Calculated properties

When PtLaI (P-3m1) is calculated with r2SCAN+rVV10, the electron mass (in the ab plane) is 2.3 m_e and the electron mass (along c) is 7.8 m_e.